Calculated properties

Co4Pt3 (space group I4/mmm)
functional: r2SCAN
absorption of a small sphere in water (400 to 700 nm): 13 μm²/μm³
absorption of a small sphere in water (700 to 1350 nm): 2.8 μm²/μm³

La2GeBi (space group Cmcm)
functional: r2SCAN+rVV10
absorption of a small sphere in water (400 to 700 nm): 13 μm²/μm³
absorption of a small sphere in water (700 to 1350 nm): 5.5 μm²/μm³

Mo5Pt4 (space group I4/mmm)
functional: r2SCAN
absorption of a small sphere in water (400 to 700 nm): 9.3 μm²/μm³
absorption of a small sphere in water (700 to 1350 nm): 3.0 μm²/μm³

BaInBi3 (space group Pmn2_1)
functional: r2SCAN+rVV10
absorption of a small sphere in water (400 to 700 nm): 15 μm²/μm³
absorption of a small sphere in water (700 to 1350 nm): 5.6 μm²/μm³

SrSn (space group Pnma)
functional: r2SCAN
absorption of a small sphere in water (400 to 700 nm): 12 μm²/μm³
absorption of a small sphere in water (700 to 1350 nm): 3.7 μm²/μm³

Sc4CBr4Cl (space group C2/m)
functional: r2SCAN+rVV10
absorption of a small sphere in water (400 to 700 nm): 16 μm²/μm³
absorption of a small sphere in water (700 to 1350 nm): 10 μm²/μm³

YMg2Au4Sn (space group R-3m)
functional: r2SCAN
absorption of a small sphere in water (400 to 700 nm): 14 μm²/μm³
absorption of a small sphere in water (700 to 1350 nm): 4.2 μm²/μm³

Ni2Al2Si (space group P-3m1)
functional: r2SCAN
absorption of a small sphere in water (400 to 700 nm): 13 μm²/μm³
absorption of a small sphere in water (700 to 1350 nm): 7.8 μm²/μm³

YAuZn4 (space group Cmcm)
functional: r2SCAN
absorption of a small sphere in water (400 to 700 nm): 19 μm²/μm³
absorption of a small sphere in water (700 to 1350 nm): 3.3 μm²/μm³

TiNi7Sb2As2 (space group I4/mmm)
functional: r2SCAN
absorption of a small sphere in water (400 to 700 nm): 14 μm²/μm³
absorption of a small sphere in water (700 to 1350 nm): 3.7 μm²/μm³

Dy2Mo3Si4 (space group P2_1/c)
functional: r2SCAN
absorption of a small sphere in water (400 to 700 nm): 12 μm²/μm³
absorption of a small sphere in water (700 to 1350 nm): 4.9 μm²/μm³

V15Ru (space group Pm-3m)
functional: r2SCAN
absorption of a small sphere in water (400 to 700 nm): 10 μm²/μm³
absorption of a small sphere in water (700 to 1350 nm): 5.3 μm²/μm³

Y2Pt3AgAl4 (space group P-4m2)
functional: r2SCAN
absorption of a small sphere in water (400 to 700 nm): 30 μm²/μm³
absorption of a small sphere in water (700 to 1350 nm): 4.8 μm²/μm³

Zr4InSiC2 (space group P-6m2)
functional: r2SCAN
absorption of a small sphere in water (400 to 700 nm): 16 μm²/μm³
absorption of a small sphere in water (700 to 1350 nm): 5.3 μm²/μm³

CaCu4P3 (space group P4/mmm)
functional: r2SCAN
absorption of a small sphere in water (400 to 700 nm): 9.2 μm²/μm³
absorption of a small sphere in water (700 to 1350 nm): 13 μm²/μm³

CuAuGa2 (space group Imm2)
functional: r2SCAN
absorption of a small sphere in water (400 to 700 nm): 9.0 μm²/μm³
absorption of a small sphere in water (700 to 1350 nm): 3.1 μm²/μm³

Ba2MgAu3 (space group Fmmm)
functional: r2SCAN
absorption of a small sphere in water (400 to 700 nm): 36 μm²/μm³
absorption of a small sphere in water (700 to 1350 nm): 8.7 μm²/μm³

TaGa2 (space group I41/amd)
functional: r2SCAN
absorption of a small sphere in water (400 to 700 nm): 12 μm²/μm³
absorption of a small sphere in water (700 to 1350 nm): 3.1 μm²/μm³

YSn2 (space group Cmcm)
functional: r2SCAN
absorption of a small sphere in water (400 to 700 nm): 17 μm²/μm³
absorption of a small sphere in water (700 to 1350 nm): 5.1 μm²/μm³

wurtzite indium bismuthide
functional: r2SCAN+rVV10
absorption of a small sphere in water (400 to 700 nm): 10 μm²/μm³
absorption of a small sphere in water (700 to 1350 nm): 2.4 μm²/μm³